Simulation summary

* V-Co compound V3Co5 in #65: r²SCAN volume-specific absorption cross-section σ_abs/V of a small sphere in H₂O (400–700 nm) 8.3 μm²/μm³, volume-specific absorption cross-section σ_abs/V of a small sphere in H₂O (700–1350 nm) 3.4 μm²/μm³
* Sc2Cu4As5 (scandium copper arsenide) in #139: r²SCAN λ_dip (reflectance) 500 nm, reflectance at the local minimum of the reflection spectrum 43 %
* Ca2Sn2GeP in P4mm: GGA-PBEsol lowest zone-centre optic mode frequency (negative when imaginary) 41.71 cm^-1
* TlSrF5 in C2/c: r2SCAN+SOC spin splitting of the valence band 0.00 meV, spin-splitting coefficient α_VB 0.00 eV Å, conduction-band spin splitting 0.00 meV, conduction-band spin-splitting constant α 0.00 eV Å
* MgS2 (magnesium sulfide) in #205: HSE calculated bandgap energy 3.67 eV
* glassy W5TaB4: r²SCAN (remark: a learned potential made the glass) density 15.4 g/cc
* CaFeSnF6 (calcium iron tin fluoride) in #102: r2SCAN+U shifted to the HSE06 gap photon energy at which the direct absorption coefficient reaches 1 μm⁻¹ 4.19 eV, calculated onset–gap separation (E_onset − E_gap) 0.17 eV, photon energy at which the direct absorption coefficient reaches 10 μm⁻¹ 4.94 eV, absorption coefficient at 589 nm from direct transitions 0.00 per μm, η_max of an ideal 0.5 μm thick solar cell (direct transitions only) 0.0 %
* Rb2KCrF6 (rubidium potassium chromium fluoride) in #87: r2SCAN+U energy separation to the next valence band of the same spin 0.00 eV, energy spacing ΔE between the α- and β-spin valence-band tops 2.34 eV
* Sr-Cu compound Sr2Cu3 in #63: r²SCAN imaginary part of the interband dielectric function at 3 eV 6.4, imaginary part of the interband dielectric function at 5 eV 2.4
* NaCuScCl6 (sodium copper scandium chloride) in #5: r2SCAN+U copper 3d occupation number per atom 9.3, occupied Cu 3d band center relative to the valence band maximum -3.21 eV, scandium 3d occupation number per atom 1.5, chlorine 3p occupation number per atom 5.5, occupied Cl 3p band center relative to the valence band maximum -1.61 eV
* Sr2AgSi3 (strontium silver silicide) in #69: r²SCAN average Sr Bader charge 1.39 e, average Ag Bader charge -0.69 e, average Si Bader charge -0.70 e
* CaTa2O(P4O13)(P2O7) in #12, missing Ca atom: r2SCAN with HSE06 band edges (remark: further charges may be stable) N_unpaired (q = +4) 0.00, N_unpaired (q = +3) 1, N_unpaired (q = +2) 0.00, N_unpaired (q = -1) 1, N_unpaired (q = -2) 0.00
* SrCuN in C2/c: r²SCAN E(VB) − E(VB−1) 0.00 eV
* ordered Mg0.8Zn0.2Se in #160, Se self-interstitial: r2SCAN+rVV10 with HSE06 band edges (remark: further charges may be stable) transition level ε(+2/0) measured from the VBM 0.35 eV, transition level ε(+2/0) measured down from the CBM 2.70 eV, transition level ε(0/-1) measured from the VBM 2.75 eV, transition level ε(0/-1) measured down from the CBM 0.30 eV, transition level ε(-1/-2) measured from the VBM 2.89 eV, transition level ε(-1/-2) measured down from the CBM 0.15 eV
* KSmTe2 (potassium samarium telluride) in #166, at a temperature of 300 K: r2SCAN+rVV10 frequency at 50% cumulative lattice thermal conductivity for 100 nm grains 55 cm^-1, frequency at 90% cumulative lattice thermal conductivity for 100 nm grains 110 cm^-1
* P-6m2 WC(10-10) on P-4m2 InGaP2(001) [zincblende (100)]: r2SCAN+rVV10 with HSE06 band edges (remark: this method failed a lab check: a barrier's change between two metals on one substrate) n-type barrier height 1.08 eV, p-type barrier height 0.70 eV